First-principles data

Q: What does r2SCAN+rVV10 give for P4/mmm TiAlN2(001) [rock salt (100)] on Fddd TiGe2(111)?
A: The work of separation is 1.60 J/m², the shortest distance across is 2.52 Å and the contact potential is -2.68 eV.